non-crystalline Hf0.74La0.26O0.92N0.64 was studied in r²SCAN+rVV10 (remark: a learned potential made the glass), where its mean Born effective charge of hafnium equals 4.67 e, its mean Born effective charge of lanthanum equals 4.34 e, its mean Born effective charge of nitrogen equals -3.27 e and its mean Born effective charge of oxygen equals -2.73 e.